DFT results

| Compound | Space group | System | Functional | Result |
|---|---|---|---|---|
| CsSeCN | Pnma, no. 62 | - | DFT (r2SCAN) | electronic permittivity 2.96 |
| Na3As-type Li3P | - | (0001) biaxial strain, ε = -2% | PBEsol+D3 | lowest optical phonon at the zone centre (negative if imaginary) 132.0 cm⁻¹ |